According to PBEsol+DMFT, W$_5$Nb$_3$ (Im-3m) has a Sommerfeld constant of 8.552 mJ/(mol K²).
At the PBEsol+DMFT level, AlAgCu$_4$Co$_2$ (Pmm2) shows a Sommerfeld constant of 43.224 mJ/(mol K²).
At the PBEsol+DMFT level, B2 CoTi ((110) plane strained biaxially by +1%) shows a Sommerfeld constant of 10.948 mJ/(mol K²).
According to PBEsol+DMFT, Ni$_2$FeMn$_2$ (C2/m) has a Sommerfeld constant of 50.90 mJ/(mol K²).
At the PBEsol+DMFT level, CoFeNb$_{10}$ (I4/mmm) shows a Sommerfeld constant of 35.81 mJ/(mol K²).
At the PBEsol+DMFT level, TaTiN (P4/mmm) shows a Sommerfeld constant of 2.721 mJ/(mol K²).
According to PBEsol+DMFT, Ti$_2$GeAsTe$_2$ (P-4m2) has a Sommerfeld constant of 6.588 mJ/(mol K²).
At the PBEsol+DMFT level, C11b NbSi2 (I4/mmm) (+2.25% shear strain between [100] and [001]) shows a Sommerfeld constant of 2.268 mJ/(mol K²). Experiment gives unstrained NbSi2 (P6222) a Sommerfeld coefficient of 3.45 mJ/(mol K²) (low-temperature specific heat).
At the PBEsol+DMFT level, a (010) slab of NiCo$_4$ (Immm) (5.2-Å-thick slab) shows a Sommerfeld constant of 160.40 mJ/(mol K²).
According to PBEsol+DMFT, Co$_2$ZrMg (Fm-3m) ((110) plane strained biaxially by +1.5%) has a Sommerfeld constant of 4.204 mJ/(mol K²).
At the PBEsol+DMFT level, L10 PtNi shows a Sommerfeld constant of 13.638 mJ/(mol K²). When Pt0.5Ni0.5 (alloy, disordered fcc, Fm-3m) is measured, the Sommerfeld coefficient is 12.81 mJ/(mol K²) (polycrystal, disordered, low-temperature specific heat).
According to PBEsol+DMFT, Mo$_2$Pb$_2$NO$_5$ (P4/mmm) has a Sommerfeld constant of 8.66 mJ/(mol K²).
At the PBEsol+DMFT level, RuCu8 (I4/mmm) shows a Sommerfeld constant of 17.415 mJ/(mol K²).
According to PBEsol+DMFT, a (0001) slab of D019 Co$_3$Ti (8.2-Å-thick slab) has a Sommerfeld constant of 32.096 mJ/(mol K²).
According to PBEsol+DMFT, the (100) surface of VW2GeSi5 (Fmm2) (4.5 Å film) has a Sommerfeld constant of 12.834 mJ/(mol K²).
At the PBEsol+DMFT level, B2 AlTi (Pm-3m) shows a Sommerfeld constant of 7.554 mJ/(mol K²).
At the PBEsol+DMFT level, PtNiNb (Pma2) shows a Sommerfeld constant of 15.714 mJ/(mol K²).
According to PBEsol+DMFT, MoNbTa$_4$ (Amm2) has a Sommerfeld constant of 16.782 mJ/(mol K²).
According to PBEsol+DMFT, VTe2 (P-6m2) (+2% biaxial strain in the (0001) plane) has a Sommerfeld constant of 22.170 mJ/(mol K²).
At the PBEsol+DMFT level, Mn$_6$PdFe$_2$ (C2/m) ((001) plane strained biaxially by +0.8%) (remark: not the ground state) shows a Sommerfeld constant of 92.70 mJ/(mol K²).
At the PBEsol+DMFT level, W$_3$Ti$_2$ (R-3m) shows a Sommerfeld constant of 14.955 mJ/(mol K²).
According to PBEsol+DMFT, Al$_2$NiPt$_4$Si$_3$ (Amm2) has a Sommerfeld constant of 7.16 mJ/(mol K²).
According to PBEsol+DMFT, WNb$_6$TaC$_4$ (P3m1) has a Sommerfeld constant of 7.97 mJ/(mol K²).
According to PBEsol+DMFT, AgNi$_4$ (R-3m) (keeping the Pd$_4$Ag lattice) has a Sommerfeld constant of 179.90 mJ/(mol K²).